{"formula": "ScMgZr", "sg": "P4/nmm", "xc": "r2SCAN meta-GGA", "Sc-3d N(EF) per eV per Sc atom": 0.71, "Zr-4d N(EF) per eV per Zr atom": 0.89}